Computed values

When tetragonal Ag2BeS4Sn in I-42m is calculated with HSE, the valence band complexity factor Nv*K* from HSE06 is 2.5, the HSE06 hole effective mass along the lightest direction is 0.75 m₀, the largest principal hole effective mass (HSE06) is 1.02 m₀, the smallest HSE06-calculated vertical energy distance from the hole band to the next band near the VB edge is 0.01 eV, the assured Nv*K* for holes (HSE06) is 2.5 and the assured m*_DOS,h (HSE06) is 1.64 m₀.
When rhombohedral HgInPSe in R3m is calculated with HSE, the valence band complexity factor Nv*K* from HSE06 is 1.0, the HSE06 hole effective mass along the lightest direction is 0.31 m₀, the largest principal hole effective mass (HSE06) is 1.11 m₀, the smallest HSE06-calculated vertical energy distance from the hole band to the next band near the VB edge is 0.11 eV, the assured Nv*K* for holes (HSE06) is 1.0 and the assured m*_DOS,h (HSE06) is 0.40 m₀.